r2SCANh gives AlGa15NiO40Sn7 (P1, #1) a unit-cell volume (64 atoms) of 745.6 Å³.
DFT-PBEsol gives MgScB4 (Pmmm) a volume of the unit cell (6 atoms) of 57.85 Å³ and a volume per atom of 9.641 Å³.